First-principles data

formula & space group & theory & result \\
\hline
SnCoO$_3$ & R3c & HSE06 & largest sphere-integrated Co moment magnitude 2.59 Bohr magnetons \\
FeCo$_4$La$_2$Sr$_3$O$_{15}$ & P1 & HSE06 & largest sphere-integrated Fe moment magnitude 3.75 Bohr magnetons; largest sphere-integrated Co moment magnitude 2.75 Bohr magnetons; largest sphere-integrated O moment magnitude 0.18 Bohr magnetons \\
VCr$_2$Na$_3$O$_6$ & C2/m & HSE06 & largest sphere-integrated Cr moment magnitude 2.47 Bohr magnetons; largest sphere-integrated V moment magnitude 1.53 Bohr magnetons \\
CHCuN$_7$ & P2$_1$2$_1$2$_1$ & HSE06 & largest sphere-integrated Cu moment magnitude 0.69 Bohr magnetons \\
MnRbBr$_2$F & P4/mmm & HSE06 & largest sphere-integrated Mn moment magnitude 4.12 Bohr magnetons \\
Ni$_3$MnCr$_2$P$_6$O$_{24}$ & R3 & HSE06 & largest sphere-integrated Cr moment magnitude 2.52 Bohr magnetons; largest sphere-integrated Mn moment magnitude 2.52 Bohr magnetons; largest sphere-integrated Ni moment magnitude 1.81 Bohr magnetons; largest sphere-integrated O moment magnitude 0.14 Bohr magnetons \\
HfCsCl$_{14}$ & P1 & HSE06 & largest sphere-integrated Cl moment magnitude 0.47 Bohr magnetons \\
Na2FeCl2F4 & C2/m & HSE06 & largest sphere-integrated Fe moment magnitude 4.04 Bohr magnetons; largest sphere-integrated Cl moment magnitude 0.47 Bohr magnetons; largest sphere-integrated F moment magnitude 0.11 Bohr magnetons \\